## Co3Be2Si (P-3m1)
r²SCAN results
volume-normalised absorption cross-section of a small spherical particle in water over 400–700 nm: 16 μm²/μm³
volume-normalised absorption cross-section of a small spherical particle in water over 700–1350 nm: 7.0 μm²/μm³

## triclinic lithium magnesium borate (P-1, triclinic)
optPBE-vdW results
average electron effective mass: 0.54 m_e

## monoclinic C<sub>5</sub>H<sub>7</sub>NO (P2<sub>1</sub>/c, monoclinic)
r2SCAN+rVV10 results
energy separation ΔE to the next valence band: 0.00 eV

## monoclinic ZrO2 (P21/c), Si on Zr's site next to interstitial F
HSE06 results
remark: the host may rearrange around Si_Zr–F_i(0); Si_Zr–F_i can rearrange into a lower defect; the host may rearrange around F_i(0); F_i can rearrange into a lower defect
E<sub>bind</sub> ((Si<sub>Zr</sub>-F<sub>i</sub>)<sup>×</sup> from Si<sub>Zr</sub><sup>×</sup> + F<sub>i</sub><sup>×</sup>, positive = bound): 0.78 eV

## trigonal Ba<sub>2</sub>Zn<sub>2</sub>Ga<sub>2</sub>Cr<sub>7</sub>Sn<sub>2</sub>O<sub>22</sub> (P-3m1, trigonal)
r2SCAN+U results
formation energy: -2.36 eV per atom

## cubic Ag<sub>12</sub>Al<sub>17</sub> (I-43m, cubic)
r²SCAN results
signed spin polarisation of the current (majority +, minority −): 0.00 %
ω<sub>p</sub>,min over all directions: 5.75 eV
maximum directional plasma frequency ω<sub>p</sub>,max: 5.75 eV
ρλ: 13.0 10⁻¹⁶ Ω m²
resistivity–mean free path product along the most favorable axis: 13.0 10⁻¹⁶ Ω m²
(ρλ)_max (worst axis): 13.0 10⁻¹⁶ Ω m²

## rhombohedral CaMgAsCl (R-3m, rhombohedral)
r2SCAN+rVV10 results
energy of exfoliation: 14.5 meV/Å²
E<sub>exfol</sub>/atom: 29 meV/atom
single-layer ionisation potential: 5.48 eV
1L electron affinity: 3.09 eV

## Ta3Mn7FeAl (P3m1)
r²SCAN results
absolute local spin moment on Fe including SOC: 1.93 Bohr magnetons

## tetragonal Nb<sub>2</sub>Co<sub>2</sub>InBi (I-42d, tetragonal)
r²SCAN results
m<sub>e</sub>* (DOS): 3.2 m_e
N<sub>c</sub> at room temperature: 1.4e+20 per cm³
energy separation between the two lowest conduction bands: 0.00 eV
effective mass of a hole (m*<sub>h</sub>): 0.67 m_e
m<sub>h</sub>* (DOS): 1.2 m_e
valence band effective density of states N<sub>v</sub> at room temperature: 3.1e+19 per cm³

## tetragonal CaPd<sub>2</sub>PtB (P4mm, tetragonal)
r²SCAN results
remark: metallic, and in good metals electrons carry most of the heat
B/G ratio: 4.13
longitudinal sound velocity: 4.40 km s⁻¹
S-wave velocity V<sub>S</sub>: 1.88 km s⁻¹
average sound velocity: 2.13 km s⁻¹
Θ<sub>D</sub>: 253 K
minimum lattice thermal conductivity: 0.73 W/(m·K)

## monoclinic AuZn<sub>5</sub>Ga<sub>2</sub> (Cm, monoclinic)
r²SCAN results
unscreened free-electron (Drude) plasma energy: 7.08 eV
smallest principal Drude plasma energy ħω_p: 5.80 eV
lowest plasmon frequency: 12.67 eV
localized surface plasmon resonance quality factor −ε<sub>1</sub>/ε<sub>2</sub> at 633 nm: 0.52
opaque-surface solar absorptance α<sub>sol</sub>: 24 %
light transmittance τ<sub>v</sub> of a 10 nm layer: 14 %

## orthorhombic Ca<sub>6</sub>Au<sub>5</sub> (Immm, orthorhombic)
r²SCAN results
shortest Ca–Au distance: 3.10 Å